Simulation summary

At the r²SCAN shifted to the HSE06 gap level, GdTa3O9 (Pnma) shows a refractive index at long wavelengths of 2.18, an electronic permittivity of 4.76, a refractive index at 589 nm of 2.24, a birefringence at long wavelengths of 0.077, a birefringence at 589 nm of 0.089 and a Abbe number of 31.

According to DFT-PBEsol, V6IrAl (Pm-3) has a resistivity at 300 K of 68.1 μΩ cm.